Calculated properties

## TiNbW2Al12 (I4/mmm, tetragonal)
r2SCAN results
conventional cell volume: 487.0 Å³
number of atoms in the cell: 32

## CsBaVSe4 (Pnma, orthorhombic)
r2SCAN results
conventional cell volume: 966.3 Å³
number of atoms in the cell: 28

## HgPb3S4 (Pm-3m)
PET-OMat-S (machine-learned potential) results
conventional cell volume (8 atoms): 207.5 Å³

## CuNiO(SO4) (C2/m, monoclinic)
r2SCAN+U results
conventional cell volume (32 atoms): 384.6 Å³

## CaMg2GaN3 (R3m, rhombohedral)
r2SCAN results
conventional cell volume (hexagonal axes): 264.0 Å³
number of formula units Z: 3

## ZrCo2Si5 (Cmmm, orthorhombic)
PBE results
conventional cell volume (Z = 4): 453.4 Å³
volume per atom: 14.17 Å³

## CuPt-ordered InP0.5As0.5
PBEsol results
conventional cell volume (hexagonal axes): 319.5 Å³
number of atoms in the cell: 12

## Pb3HfSn2O9 (Cmmm, orthorhombic)
PBE results
conventional cell volume: 424.7 Å³
number of formula units Z: 2

## In2GaAlSb4 (P-4m2, tetragonal)
r2SCAN results
conventional cell volume: 256.7 Å³
number of formula units Z: 1
volume per atom: 32.09 Å³

## Nb3SeS (Cmcm, orthorhombic)
BEEF-vdW results
conventional cell volume (Z = 4): 395.9 Å³

## body-centered tetragonal indium metal
r2SCAN results
conventional cell volume (2 atoms): 53.61 Å³

## LaCu4Al8 (I4/mmm, tetragonal)
PBE results
conventional cell volume (26 atoms): 413.4 Å³